DFT results

Mn<sub>4</sub>Sn<sub>2</sub>CN in P-3m1
functional: SCAN
remark: another spin order may be lower
magnetic moment: 9.29 μB per formula unit

K<sub>2</sub>Sn<sub>2</sub>S<sub>5</sub> in C2/c
functional: r²SCAN+rVV10
magnetic moment: 0.00 μB per formula unit

TlAgHgSe<sub>3</sub> in Cm
functional: r²SCAN+rVV10
magnetic moment: 0.00 μB per formula unit

Y<sub>2</sub>NiGe in Amm2
functional: r2SCAN
magnetic moment: 0.00 μB per formula unit

IrIn31Sb32 in P-43m
functional: r²SCAN+rVV10
magnetic moment: 0.00 μB per formula unit

Pd<sub>5</sub>As<sub>3</sub> in Pmmn
functional: r²SCAN+rVV10
magnetic moment: 0.00 μB per formula unit

NdCd<sub>4</sub>O(BO<sub>3</sub>)<sub>3</sub> in Cm
functional: r2SCAN
remark: 4f moments left out
magnetic moment: 0.00 μB per formula unit

NaSr<sub>3</sub>LaTi<sub>5</sub>O<sub>15</sub> in I-42m
functional: r2SCAN
magnetic moment: 0.00 μB per formula unit

Gd<sub>2</sub>CuO<sub>2</sub>N in Immm
functional: r²SCAN+rVV10
magnetic moment: 0.00 μB per formula unit

palladium(II) chloride in C2/m
functional: optB86b-vdW
magnetic moment: 0.00 μB per formula unit

CrTiCN in Cm
functional: WC
magnetic moment: 0.00 μB per formula unit

UNi<sub>5</sub>Si<sub>3</sub> in Pnma
functional: r2SCAN
magnetic moment: 0.00 μB per formula unit

NiP2 in Pnnm
functional: OFR2
magnetic moment: 0.00 μB per formula unit

La<sub>6</sub>CoAu<sub>2</sub>N in P2<sub>1</sub>/c
functional: r2SCAN
magnetic moment: 0.00 μB per formula unit

SnAsN<sub>3</sub> in P2<sub>1</sub>
functional: HSE06
magnetic moment: 0.00 μB per formula unit

Y<sub>2</sub>TeI<sub>2</sub> in R-3m
functional: r²SCAN+rVV10
magnetic moment: 0.00 μB per formula unit

Sr2NiTeO6 in I4/m
functional: r²SCAN+U
magnetic moment: 0.00 μB per formula unit

Ca5Cr3O13 in P63/m
functional: r2SCAN
magnetic moment: 2.00 μB per formula unit

sodium chromite in C2/m
functional: rSCAN
magnetic moment: 0.00 μB per formula unit

Y15Bi16NiO48 in P1
functional: r2SCAN
remark: the magnetic order is undecided
magnetic moment: 3.00 μB per formula unit

Ca4Bi2O9 in P-3c1
functional: r2SCAN
magnetic moment: 0.00 μB per formula unit

LiSr<sub>2</sub>RuO<sub>6</sub> in I4/m
functional: PBEsol
magnetic moment: 0.34 μB per formula unit

Cs<sub>2</sub>LaPd<sub>5</sub>As<sub>2</sub> in I4/mmm
functional: r2SCAN
magnetic moment: 0.00 μB per formula unit

ScHI<sub>2</sub> in Immm
functional: r²SCAN+rVV10
magnetic moment: 0.00 μB per formula unit